DFT results

Formula & Space group & Method & Result \\
\hline
FeSnF$_{6}$ & R$\bar{3}$ & r2SCAN+rVV10 & cell volume V (hexagonal axes) 312.9 Å³; number of formula units Z 3 \\
PtNiAl$_{2}$ & I$\bar{4}$m2 & DFT (PBEsol) & cell volume V (8 atoms) 105.1 Å³ \\
Cu$_{2}$NiO$_{3}$ & P$\bar{1}$ & DFT (r2SCAN) & cell volume V 115.4 Å³; number of formula units Z 2 \\
Cd$_{5}$S$_{2}$Te$_{3}$ & Imm2 & DFT (r2SCAN) & cell volume V 617.8 Å³; number of formula units Z 2 \\
HfZrSnTe6 & P3m1 & PBE+D3(BJ) & cell volume V 266.1 Å³; number of formula units Z 1 \\
SrV$_{3}$In$_{5}$ & Ibca & DFT (r2SCAN) & cell volume V 3293 Å³; number of atoms in the cell 144; volume per atom 22.87 Å³ \\
Ta$_{8}$Ni & I4/mmm & r2SCAN+rVV10 & cell volume V (Z = 2) 307.1 Å³; volume per atom 17.06 Å³ \\
In$_{4}$SeS$_{3}$ & Pm & r2SCAN+rVV10 & cell volume V (8 atoms) 196.0 Å³ \\
Cr$_{3}$MnNi$_{2}$B$_{4}$ & Cmcm & DFT (PBE) & cell volume V (40 atoms) 352.4 Å³; volume per atom 8.810 Å³ \\
triclinic double perovskite Sr$_{2}$MgMoO$_{6}$ & - & DFT (PBEsol) & cell volume V (10 atoms) 121.9 Å³ \\
CuGa$_{2}$PSe$_{2}$ & I$\bar{4}$m2 & SevenNet-0 (machine-learned potential) & cell volume V 263.1 Å³; number of atoms in the cell 12 \\
Sc4SnGeN & Cmcm & r2SCAN+D3(BJ) & cell volume V (28 atoms) 533.7 Å³ \\
SbS$_{2}$ & C2/m & r2SCAN+rVV10 & cell volume V (Z = 8) 574.6 Å³ \\
K2NaSb & Cmcm & hybrid DFT (HSE06) & cell volume V 633.0 Å³; number of formula units Z 4 \\
Ga$_{7}$As$_{6}$P & I$\bar{4}$m2 & PET-MAD-S 1.6+D3(BJ) (machine-learned potential) & cell volume V 617.9 Å³; number of atoms in the cell 28 \\
Hf$_{2}$ZrN$_{2}$ & R3m & DFT (r2SCAN) & cell volume V (hexagonal axes, Z = 3) 212.5 Å³ \\
NiAl$_{35}$As$_{36}$ & P$\bar{3}$m1 & DFT (r2SCAN) & cell volume V (Z = 1) 1295 Å³ \\
Ag2CaI4 & C2/m & DFT (PBEsol) & cell volume V (Z = 2) 498.7 Å³; volume per atom 35.62 Å³ \\
W$_{2}$GeSiO$_{8}$ & I$\bar{4}$ & DFT (PBEsol) & cell volume V (24 atoms) 242.4 Å³ \\
TlPbRuCl6 & P-31c & r2SCAN+rVV10 & cell volume V 525.8 Å³; number of formula units Z 2 \\
Rb$_{2}$PdTe & Cmcm & hybrid DFT (HSE06) & cell volume V (Z = 4) 569.6 Å³ \\
NbMn$_{2}$ Laves phase & - & MS2 & cell volume V 161.8 Å³; number of formula units Z 4; volume per atom 13.48 Å³ \\
SrFe$_{2}$As$_{2}$ & I4/mmm & optB86b-vdW & cell volume V 183.0 Å³; number of formula units Z 2 \\
RuNi$_{2}$Zn$_{3}$ & P4/mmm & MACE-MPA-0 (machine-learned potential) & cell volume V 76.06 Å³; number of formula units Z 1 \\